DFT results

PBEsol run on AgCuS [P63/mmc] finished: lowest optical phonon at the zone centre (negative if imaginary) = 20.73 cm⁻¹
r²SCAN+rVV10 run on Pb₂O₃ [P2₁/c], (201̄) slab finished: surface energy = 0.70 J/m²
PET-OMat-S (machine-learned potential) run on Cd8MgSnS2Te4Se4 [P2/m] finished: volume = 25.5 Å³ per atom
r2SCAN run on Ni6GeAs [P4/mmm] finished: electrons per atom (filled shells, Ni 3d) = 8.9, band centre from the Fermi level (filled shells, Ni 3d) = -2.18 eV, electrons per atom (filled shells, Ge 4s) = 1.5, band centre from the Fermi level (filled shells, Ge 4s) = -10.19 eV, electrons per atom (filled shells, Ge 4p) = 3.1, band centre from the Fermi level (filled shells, Ge 4p) = -5.19 eV
HSE06+SOC run on pyrite-type OsS₂ [Pa3̄] finished: undoped carriers of each sign (600 K) = 1.6e+17 per cm³, undoped carriers of each sign (900 K) = 2.7e+18 per cm³
r2SCAN run on La2Au4GaAl3 [P-4m2] finished: mean Bader charge (La) = 1.61 e, mean Bader charge (Au) = -2.06 e, mean Bader charge (Ga) = 0.26 e, mean Bader charge (Al) = 1.59 e
r2SCAN run on Ni₉BaAs₅ [P6₃/mmc] finished: colour CIELAB (L*) = 76, colour CIELAB (a*) = 1, colour CIELAB (b*) = 7, colour CIELAB (C*) = 7
PET-MAD-S 1.6 (machine-learned potential) run on KNa2Au3P2 [R-3m], +1.5% shear strain between [1-100] and [0001] finished: lowest optical phonon at the zone centre (negative if imaginary) = 42.16 cm⁻¹
PBEsol run on Ta₂YSi₂C [P4/mmm] finished: formation energy = -0.60 eV per atom
the Bethe-Salpeter equation (on r²SCAN's bands) run on PbSrO₂ [P2₁/m] finished: binding energy of the lowest singlet exciton by the Bethe-Salpeter equation = 0.435 eV, height of the first bright exciton above the lowest singlet = 0.000 meV, separation of the lowest singlet from the first that isn't dark = 0.000 meV, total oscillator strength of the first bright exciton = 0.80 per nm³, best-polarised oscillator strength of the first bright exciton = 2.4 per nm³, height of the lowest singlet exciton above the lowest triplet = 307.7 meV
HSE06 run on CoMgF₄ [I4̄2m] finished: computed band gap = 5.50 eV
r2SCAN run on V₅Ba₅O₁₄ [P3̄m1], (011̄1) slab, Ba-terminated, with Ba and O beneath, from the bulk band edges finished: surface electron affinity = 1.79 eV